Calculated properties

Cd<sub>2</sub>SbBF<sub>4</sub> in P2<sub>1</sub>2<sub>1</sub>2<sub>1</sub>
functional: r2SCAN+rVV10
density: 4.36 g/cm³
energy above competing phases: 28 meV/atom
cohesive energy: 3.95 eV/atom

Th<sub>2</sub>SeS<sub>2</sub> in C2/m
functional: r²SCAN
density: 7.03 g/cm³
energy above competing phases: 142 meV/atom
cohesive energy: 6.07 eV/atom
states at Fermi level: 0.68 per eV per atom

Ni<sub>2</sub>Zr<sub>2</sub>Li in P4/mbm
functional: r²SCAN
density: 6.12 g/cm³
energy above competing phases: 119 meV/atom
cohesive energy: 4.70 eV/atom
states at Fermi level: 0.81 per eV per atom

Ba2MgCd2 in Immm
functional: r2SCAN+rVV10
density: 4.91 g/cm³
cohesive energy: 2.04 eV/atom